| formula | space group | theory | volume of the conventional unit cell (Z = 2) [Å³] |
|---|---|---|---|
| tetragonal Ni1 Pd4 | No. 139 | LDA | 134.0 |